Simulation summary

LDA predicts that tetragonal TiSi (titanium monosilicide) (P4/mmm) has a density of states within about 0.2 eV of the Fermi level of 1.043 states/eV per atom. HSE06 predicts that orthorhombic CsCaCuF6 (Imma) has a calculated least direct gap of 3.76 eV. CHGNet 0.3.0 (machine-learned potential) gives Pb2CrWO6 (Fm-3m) a lowest optical phonon at the zone centre (negative if imaginary) of -114.1 cm⁻¹. r2SCAN predicts that orthorhombic Ba5(BO3)3Cl (C2221) has a gap slope with pressure of 41.4 meV/GPa, a calculated gap slope with log volume of -2.78 eV, a calculated least direct gap slope with log volume of -3.17 eV and a hydrostatic bulk modulus of 67.1 GPa. HSE06 gives CsTlTcF6 (P42nm) a calculated least direct gap of 5.31 eV. LDA predicts that cubic Ru4AlSn3 (Im-3m) (remark: doubtful: it includes the strain energy of another functional's geometry) has a formation energy of -0.22 eV/atom. r²SCAN+rVV10 shifted to the HSE06 gap predicts that RhTeBr (P3m1) has a calculated onset above band gap of 0.62 eV, an onset of direct absorption at 10 per μm of 2.13 eV, a direct absorption at 589 nm of 7.8 per μm and an efficiency of an ideal solar cell 0.5 μm thick by direct absorption of 13.9 %. PBEsol gives cubic HfZrMoRh (F-43m) a density of states within about 0.2 eV of the Fermi level of 0.832 states/eV per atom, a mean Fermi velocity of 3.834 10⁵ m/s, a shear modulus (Hill average) of 78.44 GPa, a Young's modulus (Hill average) of 205.7 GPa, an elastic constant C11 of 330.4 GPa and an elastic constant C12 of 106.6 GPa. HSE06 predicts that CsSrMn2Br8 (P-3) has a calculated band gap of 0.00 eV. HSE06 predicts that monoclinic Na2CeScCl8 (P2/m) has a calculated least direct gap of 4.18 eV. r²SCAN + SOC predicts that tetragonal MgVSn4 (I4/mcm) has an orbital moments (spins along c, V) of -0.036 μB and an orbital moments (spins along a, V) of -0.029 μB. GAM gives a tetragonal PdNi2Zn3(110) slab (P4/mmm) (3.9 Å thick film) a work function of 4.27 eV. r²SCAN+rVV10 gives BaSiSe3 (C2/m) a bulk modulus of 32 GPa. r2SCAN predicts that orthorhombic vanadium(III) orthophosphate (Cmcm) has a calculated band gap of 0.82 eV. r²SCAN+U gives rhombohedral Cs2GaVF6 (R-3m) a magnetisation of 0.13 T. r2SCAN gives tetragonal BaDy2PdO5 (P4/mbm) (temperature: 300 K) a lattice thermal conductivity of 3.2 W/(m K), an isotopically pure lattice thermal conductivity of 3.2 W/(m K), a lattice thermal conductivity in 100 nm grains of 2.6 W/(m K), a lattice thermal diffusivity of 1.3 mm²/s, an isochoric heat capacity of 2.51 MJ/(m³ K) and a heat capacity weighted anharmonic linewidth percent of frequency of 3.1. Boltzmann equation in r²SCAN+rVV10 predicts that tetragonal Mg2HgCdS4 (I-42m) has a share of the lattice thermal conductivity that is tunnelling between modes at 300 K by the Boltzmann equation in r2SCAN of 4.00 %, a ratio of the best direction's lattice thermal conductivity to the worst's at 300 K by the Boltzmann equation in r2SCAN of 2.28, a lattice thermal conductivity in its worst direction at 300 K by the Boltzmann equation in r2SCAN of 1.90 W/(m K), a mean width of the phonons, as a share of their frequency, at 300 K by the Boltzmann equation in r2SCAN of 2.30 % and a mean lattice thermal conductivity in r2SCAN with dispersion forces at 300 K of 3.52 W/(m K). HSE06 gives monoclinic C9H18ClN (P21) a calculated least direct gap of 6.73 eV and a calculated band gap with spin-orbit coupling of 6.71 eV. r²SCAN+rVV10 with HSE06 band edges predicts that P-3m1 magnesium iodide (0001) deposited on P63mc cadmium sulfide (0001)A has a valence offset (film less substrate) of -1.15 eV and a conduction offset (film less substrate) of 0.795 eV. r2SCAN predicts that MgRh4Ga3 (Cmmm) has a formation energy of -0.78 eV/atom. r2SCAN gives Rh2O3 (R-3c) (no spin) a bulk modulus of 251 GPa. r²SCAN+rVV10 with HSE06 band edges gives Ba incorporated on the Rb sublattice in orthorhombic RbKS (Pnma) (at the allowed chemical potentials that minimize its formation energy) a formation energy with Fermi level at valence band top (charge +1) of -2.04 eV and a formation energy with Fermi level at valence band top (charge 0) of 1.30 eV. PBEsol predicts that tetragonal YScV2O8 (I-4) (+0.75% (001) biaxial strain) has a lowest optical phonon at the zone centre (negative if imaginary) of 158.1 cm⁻¹, a mean electronic relative permittivity of 5.601, a long-wavelength refractive index (mean over directions) of 2.367 and a birefringence (extraordinary less ordinary index) of -0.135. PBEsol+DMFT predicts that Mn4PdAl5 (P4/mmm) has a largest lasting moment of a d shell in the paramagnet of 2.211 μB and a largest instantaneous moment of a d shell of 2.729 μB.